Computed values

Q: What does r²SCAN+rVV10 give for Cs2NiC2 (P-3m1)?
A: The volume of the unit cell (Z = 1) is 133.3 Å³ and the volume per atom is 26.66 Å³.

Q: What does PBEsol give for HgCd$_{2}$ZnS$_{4}$ (P-42m, #111)?
A: The volume of the conventional unit cell is 186.8 Å³ and the number of atoms in the cell is 8.

Q: What does PBEsol give for CuNb (Pmmn, #59)?
A: The volume of the unit cell (4 atoms) is 59.21 Å³.

Task: estimate the r2SCAN result for Cr2B (I4/mcm).
Answer: cell volume V 110.5 Å³, number of formula units Z 4 and volume per atom 9.204 Å³